formula & symmetry & method & result \\
\hline
MnAl$_{2}$AsO$_{8}$ & Cmmm, #65 & r2SCAN+U & energy above the hull (EAH) 67 meV/atom; N(E$_{F}$) 0.26 per eV per atom; unrenormalised electronic heat capacity coefficient 7.3 mJ/(mol K²); density 4.76 g/cm³ \\
Mo$_{2}$Cu$_{3}$Ga$_{8}$ & I-43d, #220 & r²SCAN & energy above the hull (EAH) 0.0 meV/atom; cohesive energy (E$_{coh}$) 3.71 eV atom⁻¹; N(E$_{F}$) 0.27 per eV per atom; unrenormalised electronic heat capacity coefficient 8.2 mJ/(mol K²); density 7.41 g/cm³ \\
Nb$_{3}$Ir$_{2}$Se$_{10}$ & P-1, #2 & r2SCAN+rVV10 & energy above the hull (EAH) 102 meV/atom; cohesive energy (E$_{coh}$) 4.87 eV atom⁻¹; N(E$_{F}$) 0.30 per eV per atom; unrenormalised electronic heat capacity coefficient 10.5 mJ/(mol K²); density 7.29 g/cm³; E$_{form}$ (SOC) -0.703 eV atom⁻¹ \\
Ga$_{2}$Al$_{5}$ & R-3m, #166 & r²SCAN & energy above the hull (EAH) 156 meV/atom; cohesive energy (E$_{coh}$) 3.22 eV atom⁻¹; N(E$_{F}$) 0.39 per eV per atom; unrenormalised electronic heat capacity coefficient 6.44 mJ/(mol K²); density 3.90 g/cm³ \\
Hf$_{2}$TiSe$_{4}$ & C2/m, #12 & r²SCAN & energy above the hull (EAH) 24 meV/atom; cohesive energy (E$_{coh}$) 5.32 eV atom⁻¹; N(E$_{F}$) 0.38 per eV per atom; unrenormalised electronic heat capacity coefficient 6.23 mJ/(mol K²); density 7.93 g/cm³; E$_{form}$ (SOC) -1.385 eV atom⁻¹ \\
AgMoCl6 & P-1 & r2SCAN+U+rVV10 & energy above the hull (EAH) 12 meV/atom; N(E$_{F}$) 0.28 per eV per atom; unrenormalised electronic heat capacity coefficient 5.20 mJ/(mol K²); density 3.56 g/cm³ \\
RuIr$_{3}$Cu$_{2}$B$_{3}$ & Amm2, #38 & r²SCAN & energy above the hull (EAH) 19 meV/atom; cohesive energy (E$_{coh}$) 6.21 eV atom⁻¹; N(E$_{F}$) 0.43 per eV per atom; unrenormalised electronic heat capacity coefficient 9.00 mJ/(mol K²); density 13.85 g/cm³; E$_{form}$ (SOC) -0.196 eV atom⁻¹ \\
La$_{2}$Pd$_{2}$Bi & P4/mbm, #127 & r2SCAN+rVV10 & energy above the hull (EAH) 61 meV/atom; cohesive energy (E$_{coh}$) 4.95 eV atom⁻¹; N(E$_{F}$) 0.71 per eV per atom; unrenormalised electronic heat capacity coefficient 8.40 mJ/(mol K²); density 9.27 g/cm³; E$_{form}$ (SOC) -0.955 eV atom⁻¹ \\
HfTi4Te10 & P-3m1 & r2SCAN+rVV10 & energy above the hull (EAH) 6 meV/atom; cohesive energy (E$_{coh}$) 4.28 eV atom⁻¹; N(E$_{F}$) 0.38 per eV per atom; unrenormalised electronic heat capacity coefficient 13.5 mJ/(mol K²); density 6.52 g/cm³; E$_{form}$ (SOC) -0.851 eV atom⁻¹ \\
Sc$_{2}$Rh$_{4}$Ga$_{3}$ & C2/m, #12 & r²SCAN & energy above the hull (EAH) 90 meV/atom; cohesive energy (E$_{coh}$) 5.13 eV atom⁻¹; N(E$_{F}$) 0.25 per eV per atom; unrenormalised electronic heat capacity coefficient 5.22 mJ/(mol K²); density 8.68 g/cm³ \\
BaCa$_{3}$Rh & P6$_{3}$/mmc, #194 & r²SCAN & energy above the hull (EAH) 9 meV/atom; cohesive energy (E$_{coh}$) 2.98 eV atom⁻¹; N(E$_{F}$) 0.59 per eV per atom; unrenormalised electronic heat capacity coefficient 6.95 mJ/(mol K²); density 3.13 g/cm³ \\
Ti$_{3}$W$_{2}$MoB$_{4}$ & Amm2, #38 & r²SCAN & energy above the hull (EAH) 41 meV/atom; cohesive energy (E$_{coh}$) 6.72 eV atom⁻¹; N(E$_{F}$) 0.32 per eV per atom; unrenormalised electronic heat capacity coefficient 7.5 mJ/(mol K²); density 9.56 g/cm³; E$_{form}$ (SOC) -0.669 eV atom⁻¹ \\
MgAu6Sn & P4/mmm & r²SCAN & energy above the hull (EAH) 65 meV/atom; cohesive energy (E$_{coh}$) 3.37 eV atom⁻¹; N(E$_{F}$) 0.32 per eV per atom; unrenormalised electronic heat capacity coefficient 6.08 mJ/(mol K²); density 15.11 g/cm³; E$_{form}$ (SOC) -0.174 eV atom⁻¹ \\
La2BiO2 & I4/mmm & r²SCAN & energy above the hull (EAH) 0.0 meV/atom; cohesive energy (E$_{coh}$) 6.09 eV atom⁻¹; N(E$_{F}$) 0.15 per eV per atom; unrenormalised electronic heat capacity coefficient 1.80 mJ/(mol K²); density 7.27 g/cm³; E$_{form}$ (SOC) -2.938 eV atom⁻¹ \\
YAg$_{3}$Pd$_{4}$O$_{12}$ & Im-3, #204 & r²SCAN & energy above the hull (EAH) 72 meV/atom; cohesive energy (E$_{coh}$) 3.96 eV atom⁻¹; N(E$_{F}$) 0.47 per eV per atom; unrenormalised electronic heat capacity coefficient 22.2 mJ/(mol K²); density 7.56 g/cm³ \\
Ti$_{3}$Te$_{4}$Se$_{2}$ & P3m1, #156 & r2SCAN+rVV10 & energy above the hull (EAH) 4 meV/atom; cohesive energy (E$_{coh}$) 4.34 eV atom⁻¹; N(E$_{F}$) 0.34 per eV per atom; unrenormalised electronic heat capacity coefficient 7.29 mJ/(mol K²); density 5.83 g/cm³; E$_{form}$ (SOC) -0.987 eV atom⁻¹ \\